Calculated properties

r²SCAN predicts that Zr4C2O (C2/m, no. 12) has a stiffness matrix element C11 of 301 GPa, a stiffness matrix element C12 of 102 GPa, a stiffness matrix element C13 of 113 GPa, a stiffness matrix element C22 of 372 GPa, a stiffness matrix element C23 of 73.0 GPa and a stiffness matrix element C33 of 332 GPa.

r²SCAN predicts that intermetallic LaZnAl (Pnma, no. 62) has a stiffness matrix element C44 of 55.6 GPa, a stiffness matrix element C55 of 43.5 GPa and a stiffness matrix element C66 of 50.6 GPa.

r²SCAN gives barium indium tantalum oxide (BaInTaO5) (C2/c, no. 15) (remark: elastically unstable) a stiffness matrix element C44 of 10.3 GPa, a stiffness matrix element C55 of 68.5 GPa, a stiffness matrix element C66 of 32.2 GPa, a stiffness matrix element C15 of 57.1 GPa, a stiffness matrix element C25 of 10.6 GPa and a stiffness matrix element C35 of -14.2 GPa.

r²SCAN predicts that yttrium scandium indium oxide (Y2ScInO) (P4/mmm, no. 123) has a stiffness matrix element C11 of 162 GPa, a stiffness matrix element C12 of 32.1 GPa, a stiffness matrix element C13 of 67.4 GPa, a stiffness matrix element C33 of 165 GPa, a stiffness matrix element C44 of 62.9 GPa and a stiffness matrix element C66 of 41.6 GPa.

r²SCAN gives lead lanthanum vanadium oxide (PbLa3VO8) (Cmcm, no. 63) a stiffness matrix element C44 of 15.8 GPa, a stiffness matrix element C55 of 45.9 GPa and a stiffness matrix element C66 of 33.6 GPa.

r²SCAN gives Ho3WB7 (Cmcm) a stiffness matrix element C44 of 174 GPa, a stiffness matrix element C55 of 201 GPa and a stiffness matrix element C66 of 173 GPa.

r²SCAN gives zirconium iridium silicide (Zr4Ir7Si6) (Im-3m, no. 229) a stiffness matrix element C11 of 356 GPa, a stiffness matrix element C12 of 162 GPa and a stiffness matrix element C44 of 134 GPa.

r²SCAN gives SrCaSiO4 (strontium calcium orthosilicate) (P21/m, no. 11) a stiffness matrix element C44 of 27.5 GPa, a stiffness matrix element C55 of 52.8 GPa, a stiffness matrix element C66 of 16.9 GPa, a stiffness matrix element C15 of -32.5 GPa, a stiffness matrix element C25 of -2.3 GPa and a stiffness matrix element C35 of -5.1 GPa.